First-principles data

Within r²SCAN, Ca2Au7Ge2 [C2/m] is found to have a L* of 84, a colour parameter a* of 0.00, a yellowness (b*) of 6 and a chroma (C*ab) of 6.
GdErO2Br2 [P4mm] was studied in r2SCAN+rVV10, where its CBM effective mass equals 45.00 m_0.
CrTaS4 [P2/m] was studied in r2SCAN+rVV10, where its normalized volume derivative of the magnetic moment, (V/M)(dM/dV) equals 0.16 and its bulk modulus equals 30.9 GPa.
Rb2KUBr8 [P2/m] was studied in HSE06, where its calculated energy gap equals 1.24 eV.